* VPtB in #63: DFT-r2SCAN electrons per atom (filled shells, V 3d) 3.9, band centre from the Fermi level (filled shells, V 3d) -2.86 eV, electrons per atom (filled shells, Pt 5d) 8.9, band centre from the Fermi level (filled shells, Pt 5d) -3.78 eV, electrons per atom (filled shells, B 2p) 2.6, band centre from the Fermi level (filled shells, B 2p) -5.41 eV
* Y5Ge3S in #193: DFT-r2SCAN field gradient Vzz (Ge) 7.40 ×10²¹ V/m², field gradient's asymmetry (Ge) 0.27, quadrupole coupling size (Ge) 35.1 MHz, highest NQR line (Ge) 5.81 MHz, field gradient Vzz (S) -1.13 ×10²¹ V/m², field gradient's asymmetry (S) 0.00
* elpasolite Rb2NaScF6: DFT-HSE06 calculated band gap 9.38 eV
* CsNa5Bi2 in #156: HSE03 volume 37.7 Å³/atom